SnGaAuPdBa in P4/nmm
functional: r2SCAN meta-GGA
unscreened plasma frequency: 4.40 eV
Fermi velocity vF (rms): 7.09 ×10⁵ m/s
product of resistivity and mean free path: 18.9 ×10⁻¹⁶ Ω m²
ωp,min: 2.19 eV
ωp,max: 5.17 eV
ρλ along the most favorable axis: 14.1 ×10⁻¹⁶ Ω m²

CdRh₂La₂ in P4/mbm
functional: r2SCAN meta-GGA
unscreened plasma frequency: 2.66 eV
Fermi velocity vF (rms): 3.07 ×10⁵ m/s
product of resistivity and mean free path: 23.8 ×10⁻¹⁶ Ω m²
ωp,min: 2.42 eV
ωp,max: 3.08 eV
ρλ along the most favorable axis: 18.2 ×10⁻¹⁶ Ω m²

AlNi₃Si in C2/m
functional: r2SCAN meta-GGA
unscreened plasma frequency: 4.54 eV
Fermi velocity vF (rms): 4.56 ×10⁵ m/s
product of resistivity and mean free path: 11.6 ×10⁻¹⁶ Ω m²
ωp,min: 3.92 eV
ωp,max: 5.14 eV
ρλ along the most favorable axis: 9.35 ×10⁻¹⁶ Ω m²

A-site-ordered perovskite Co₂LaBaO₆ in P4/mmm
functional: r2SCAN+U
unscreened plasma frequency: 2.46 eV
Fermi velocity vF (rms): 4.28 ×10⁵ m/s
product of resistivity and mean free path: 35.8 ×10⁻¹⁶ Ω m²
ωp,min: 2.29 eV
ωp,max: 2.77 eV
ρλ along the most favorable axis: 27.9 ×10⁻¹⁶ Ω m²

CoYSi₃ in I4mm
functional: r2SCAN meta-GGA
unscreened plasma frequency: 4.03 eV
Fermi velocity vF (rms): 5.86 ×10⁵ m/s
product of resistivity and mean free path: 19.0 ×10⁻¹⁶ Ω m²
ωp,min: 3.60 eV
ωp,max: 4.22 eV
ρλ along the most favorable axis: 19.0 ×10⁻¹⁶ Ω m²

BiV in Pmma
functional: r2SCAN+rVV10
unscreened plasma frequency: 2.63 eV
Fermi velocity vF (rms): 3.63 ×10⁵ m/s
product of resistivity and mean free path: 28.2 ×10⁻¹⁶ Ω m²
ωp,min: 1.61 eV
ωp,max: 3.14 eV
ρλ along the most favorable axis: 20.6 ×10⁻¹⁶ Ω m²

Cu₄Ca₃Ge₄ in Immm
functional: r2SCAN meta-GGA
unscreened plasma frequency: 3.80 eV
Fermi velocity vF (rms): 4.73 ×10⁵ m/s
product of resistivity and mean free path: 17.4 ×10⁻¹⁶ Ω m²
ωp,min: 3.42 eV
ωp,max: 4.30 eV
ρλ along the most favorable axis: 13.9 ×10⁻¹⁶ Ω m²

Al₁₄Co₃Y₂ in P6₃/mmc
functional: r2SCAN meta-GGA
unscreened plasma frequency: 2.35 eV
Fermi velocity vF (rms): 3.11 ×10⁵ m/s
product of resistivity and mean free path: 33.3 ×10⁻¹⁶ Ω m²
ωp,min: 1.74 eV
ωp,max: 3.24 eV
ρλ along the most favorable axis: 21.0 ×10⁻¹⁶ Ω m²

BaRh2As2 in C2/c
functional: r2SCAN meta-GGA
unscreened plasma frequency: 2.42 eV
Fermi velocity vF (rms): 3.40 ×10⁵ m/s
product of resistivity and mean free path: 30.4 ×10⁻¹⁶ Ω m²
ωp,min: 2.13 eV
ωp,max: 2.69 eV
ρλ along the most favorable axis: 25.5 ×10⁻¹⁶ Ω m²

Bi₂Sb₂Te₃ in R3̄m
functional: r2SCAN+rVV10
unscreened plasma frequency: 1.01 eV
Fermi velocity vF (rms): 5.77 ×10⁵ m/s
product of resistivity and mean free path: 299 ×10⁻¹⁶ Ω m²
ωp,min: 0.62 eV
ωp,max: 1.16 eV
ρλ along the most favorable axis: 229 ×10⁻¹⁶ Ω m²

Ga₇Pd₅Y in Imm2
functional: r2SCAN meta-GGA
unscreened plasma frequency: 3.21 eV
Fermi velocity vF (rms): 4.45 ×10⁵ m/s
product of resistivity and mean free path: 23.8 ×10⁻¹⁶ Ω m²
ωp,min: 2.38 eV
ωp,max: 4.26 eV
ρλ along the most favorable axis: 15.9 ×10⁻¹⁶ Ω m²

LaCoSi in P4/nmm
functional: r2SCAN+rVV10
unscreened plasma frequency: 2.35 eV
Fermi velocity vF (rms): 3.83 ×10⁵ m/s
product of resistivity and mean free path: 37.0 ×10⁻¹⁶ Ω m²
ωp,min: 1.91 eV
ωp,max: 2.54 eV
ρλ along the most favorable axis: 31.6 ×10⁻¹⁶ Ω m²

Co2Zn3Si in Fd-3m
functional: r2SCAN meta-GGA
unscreened plasma frequency: 2.27 eV
Fermi velocity vF (rms): 3.11 ×10⁵ m/s
product of resistivity and mean free path: 30.6 ×10⁻¹⁶ Ω m²

GaLa₄SbN in Cmcm
functional: r2SCAN+rVV10
unscreened plasma frequency: 2.00 eV
Fermi velocity vF (rms): 2.51 ×10⁵ m/s
product of resistivity and mean free path: 33.3 ×10⁻¹⁶ Ω m²
ωp,min: 1.89 eV
ωp,max: 2.16 eV
ρλ along the most favorable axis: 28.2 ×10⁻¹⁶ Ω m²

Al₄AuPtCa₂ in Amm2
functional: r2SCAN meta-GGA
unscreened plasma frequency: 4.73 eV
Fermi velocity vF (rms): 6.85 ×10⁵ m/s
product of resistivity and mean free path: 16.0 ×10⁻¹⁶ Ω m²
ωp,min: 4.06 eV
ωp,max: 5.34 eV
ρλ along the most favorable axis: 13.6 ×10⁻¹⁶ Ω m²

InZnAgY in F4̄3m
functional: r2SCAN meta-GGA
unscreened plasma frequency: 5.70 eV
Fermi velocity vF (rms): 9.52 ×10⁵ m/s
product of resistivity and mean free path: 14.6 ×10⁻¹⁶ Ω m²

Sn₈IrSr₄ in Pmm2
functional: r2SCAN meta-GGA
unscreened plasma frequency: 2.69 eV
Fermi velocity vF (rms): 4.26 ×10⁵ m/s
product of resistivity and mean free path: 32.9 ×10⁻¹⁶ Ω m²
ωp,min: 1.06 eV
ωp,max: 3.26 eV
ρλ along the most favorable axis: 23.2 ×10⁻¹⁶ Ω m²

MgTiPt2 in P4/mmm
functional: r2SCAN meta-GGA
unscreened plasma frequency: 4.42 eV
Fermi velocity vF (rms): 5.66 ×10⁵ m/s
product of resistivity and mean free path: 15.4 ×10⁻¹⁶ Ω m²
ωp,min: 4.21 eV
ωp,max: 4.80 eV
ρλ along the most favorable axis: 14.7 ×10⁻¹⁶ Ω m²

A-site-ordered perovskite Mn₄Cu₃PrO₁₂
functional: r2SCAN+U
unscreened plasma frequency: 2.04 eV
Fermi velocity vF (rms): 3.38 ×10⁵ m/s
product of resistivity and mean free path: 42.6 ×10⁻¹⁶ Ω m²
current spin polarization: 100 %

TaSc₂ in C2/m
functional: r2SCAN meta-GGA
unscreened plasma frequency: 2.31 eV
Fermi velocity vF (rms): 2.34 ×10⁵ m/s
product of resistivity and mean free path: 22.4 ×10⁻¹⁶ Ω m²
ωp,min: 1.83 eV
ωp,max: 2.97 eV
ρλ along the most favorable axis: 14.6 ×10⁻¹⁶ Ω m²

Cu4InGa in F-43m
functional: r2SCAN meta-GGA
unscreened plasma frequency: 6.53 eV
Fermi velocity vF (rms): 9.86 ×10⁵ m/s
product of resistivity and mean free path: 11.9 ×10⁻¹⁶ Ω m²

AgCa₂ in C2/m
functional: r2SCAN meta-GGA
unscreened plasma frequency: 4.01 eV
Fermi velocity vF (rms): 5.33 ×10⁵ m/s
product of resistivity and mean free path: 17.6 ×10⁻¹⁶ Ω m²
ωp,min: 3.59 eV
ωp,max: 4.65 eV
ρλ along the most favorable axis: 13.8 ×10⁻¹⁶ Ω m²

TiInS₂ in C2/m
functional: r2SCAN meta-GGA
unscreened plasma frequency: 4.07 eV
Fermi velocity vF (rms): 5.05 ×10⁵ m/s
product of resistivity and mean free path: 16.3 ×10⁻¹⁶ Ω m²
ωp,min: 1.92 eV
ωp,max: 5.14 eV
ρλ along the most favorable axis: 11.0 ×10⁻¹⁶ Ω m²

CrB-type PtNd
functional: r2SCAN meta-GGA
unscreened plasma frequency: 5.25 eV
Fermi velocity vF (rms): 6.39 ×10⁵ m/s
product of resistivity and mean free path: 11.8 ×10⁻¹⁶ Ω m²
ωp,min: 4.09 eV
ωp,max: 6.07 eV
ρλ along the most favorable axis: 8.95 ×10⁻¹⁶ Ω m²

Pd₃RhAs₂ in Ibam
functional: r2SCAN meta-GGA
unscreened plasma frequency: 3.80 eV
Fermi velocity vF (rms): 4.74 ×10⁵ m/s
product of resistivity and mean free path: 17.6 ×10⁻¹⁶ Ω m²
ωp,min: 2.75 eV
ωp,max: 4.35 eV
ρλ along the most favorable axis: 14.1 ×10⁻¹⁶ Ω m²

IrNbTi₂ in P4₂/mmc
functional: r2SCAN meta-GGA
unscreened plasma frequency: 4.01 eV
Fermi velocity vF (rms): 3.74 ×10⁵ m/s
product of resistivity and mean free path: 12.0 ×10⁻¹⁶ Ω m²
ωp,min: 3.61 eV
ωp,max: 4.20 eV
ρλ along the most favorable axis: 11.1 ×10⁻¹⁶ Ω m²

CuPdLa₂Ge₄ in Amm2
functional: r2SCAN meta-GGA
unscreened plasma frequency: 3.28 eV
Fermi velocity vF (rms): 5.10 ×10⁵ m/s
product of resistivity and mean free path: 25.7 ×10⁻¹⁶ Ω m²
ωp,min: 2.58 eV
ωp,max: 3.73 eV
ρλ along the most favorable axis: 21.3 ×10⁻¹⁶ Ω m²

La₅SeS₄ in Immm
functional: r2SCAN+rVV10
unscreened plasma frequency: 5.28 eV
Fermi velocity vF (rms): 6.83 ×10⁵ m/s
product of resistivity and mean free path: 12.9 ×10⁻¹⁶ Ω m²
ωp,min: 5.11 eV
ωp,max: 5.53 eV
ρλ along the most favorable axis: 12.0 ×10⁻¹⁶ Ω m²

Pt₂RhFe in P4/mmm
functional: r2SCAN meta-GGA
unscreened plasma frequency: 6.68 eV
Fermi velocity vF (rms): 6.11 ×10⁵ m/s
product of resistivity and mean free path: 7.68 ×10⁻¹⁶ Ω m²
ωp,min: 5.09 eV
ωp,max: 7.35 eV
ρλ along the most favorable axis: 6.21 ×10⁻¹⁶ Ω m²

Ru₅V₇ in Cmmm
functional: r2SCAN meta-GGA
unscreened plasma frequency: 4.26 eV
Fermi velocity vF (rms): 3.17 ×10⁵ m/s
product of resistivity and mean free path: 9.81 ×10⁻¹⁶ Ω m²
ωp,min: 4.14 eV
ωp,max: 4.37 eV
ρλ along the most favorable axis: 9.23 ×10⁻¹⁶ Ω m²

SnAlCu₆ in P6̄m2
functional: r2SCAN meta-GGA
unscreened plasma frequency: 7.77 eV
Fermi velocity vF (rms): 10.3 ×10⁵ m/s
product of resistivity and mean free path: 8.62 ×10⁻¹⁶ Ω m²
ωp,min: 7.57 eV
ωp,max: 8.15 eV
ρλ along the most favorable axis: 7.92 ×10⁻¹⁶ Ω m²

Ir₃Ti₂Mg₂ in R3̄m
functional: r2SCAN meta-GGA
unscreened plasma frequency: 3.72 eV
Fermi velocity vF (rms): 3.91 ×10⁵ m/s
product of resistivity and mean free path: 15.3 ×10⁻¹⁶ Ω m²
ωp,min: 2.82 eV
ωp,max: 4.10 eV
ρλ along the most favorable axis: 12.9 ×10⁻¹⁶ Ω m²